[r²SCAN] BeSi2C3 in P6_3/mmc: conventional cell volume = 110.4 Å³, number of formula units Z = 2
[GGA-PBE] Cs3EuCl6 in P21/c: volume of the unit cell = 816.8 Å³, number of formula units Z = 2, volume per atom = 40.84 Å³
[MACE-MPA-0 (machine-learned potential)] Ti3ReNi2 in P4/mmm: cell volume V = 84.99 Å³, number of atoms in the cell = 6
[r2SCAN+rVV10] I-copper tungsten selenide: volume of the unit cell = 329.4 Å³, number of atoms in the cell = 14, volume per atom = 23.53 Å³
[TPSS] LaGaTe2 in Pmn2_1: cell volume (8 atoms) = 236.6 Å³
[GGA-PBEsol] ordered Mg0.75Zn0.25O in R-3m: unit-cell volume (hexagonal axes) = 226.9 Å³, number of atoms in the cell = 24
[r2SCAN+rVV10] Bi3NbO7 in C222_1: volume of the unit cell (Z = 4) = 646.8 Å³, volume per atom = 14.70 Å³
[HSE] Ba4TiGe3O12 in P1: unit-cell volume (20 atoms) = 346.0 Å³
[GGA-PBEsol] potassium dichloroiodate(I) (KICl2) in R-3m: unit cell volume (hexagonal axes, 12 atoms) = 377.8 Å³
[r²SCAN] NaTi2Cd2C in P-3m1: unit-cell volume (Z = 1) = 106.6 Å³
[HSE] Fe9Al2Si in P-3m1: unit cell volume (Z = 1) = 151.3 Å³
[r2SCANh] K3SmAs2S8 in C2/c: volume of the conventional unit cell = 1576 Å³, number of formula units Z = 4
[SCAN] RbMnS2 in I-4m2 (remark: not the ground state): cell volume = 196.1 Å³, number of atoms in the cell = 8, volume per atom = 24.52 Å³
[r²SCAN] V3Cu2 in I4/mmm: volume of the conventional unit cell (10 atoms) = 125.4 Å³
[BEEF-vdW] Li7Ag2 in P-31m: unit cell volume = 160.6 Å³, number of atoms in the cell = 9
[r²SCAN] BeAlB in F-43m: cell volume V (12 atoms) = 121.2 Å³, volume per atom = 10.10 Å³
[PET-OMat-S (machine-learned potential)] chromium disulfide (CrS2) in Fd-3m: volume of the conventional unit cell (Z = 16) = 859.5 Å³
[WC] KSnSb in P6_3mc: unit-cell volume (6 atoms) = 213.8 Å³
[HSE] Ta3RuVN5 in P3m1: cell volume V (10 atoms) = 102.0 Å³
[r2SCAN+rVV10] Tl2Mg2USe6 in C2/m: unit cell volume (Z = 2) = 610.1 Å³
[PET-MAD-S 1.6 (machine-learned potential)] Na2CaMgBr6 in R3: unit cell volume (hexagonal axes) = 871.5 Å³, number of atoms in the cell = 30
[rVV10] TiVCSi in P-3m1: unit-cell volume (8 atoms) = 98.29 Å³, volume per atom = 12.29 Å³
[r2SCAN+U] Ce5Ta2O12 in C2/m: cell volume (Z = 2) = 578.7 Å³, volume per atom = 15.23 Å³
[r²SCAN] MgMnGa2 in P4/mmm: unit cell volume (4 atoms) = 64.80 Å³
[HSE] CsCuGeSe3 in P222_1: unit cell volume = 327.0 Å³, number of formula units Z = 2, volume per atom = 27.25 Å³
[MACE-MPA-0 (machine-learned potential)] GdWO4 in Cmmm: cell volume V = 168.0 Å³, number of formula units Z = 2, volume per atom = 14.00 Å³
[rVV10] C8H5IN2O6 in P-1: conventional cell volume = 524.1 Å³, number of formula units Z = 2, volume per atom = 11.91 Å³
[r2SCAN+rVV10] SrPtSn in Pnma: unit cell volume (Z = 4) = 288.2 Å³, volume per atom = 24.02 Å³
[GGA-PBEsol] CsNaAu2 in P4/mmm: cell volume = 107.7 Å³, number of formula units Z = 1, volume per atom = 26.94 Å³
[r2SCAN+D3(BJ)] HfSn2S3Se3 in P3m1: volume of the conventional unit cell (Z = 1) = 219.1 Å³
[GGA-PBEsol] Be2Sn2P3Bi in P1 (remark: doubtful: it relaxed to a cell whose proportions differ from the given one's by over 8%): unit cell volume = 174.0 Å³, number of formula units Z = 1
[GGA-PBE] indium(III) nitride (InN): cell volume V (4 atoms) = 65.29 Å³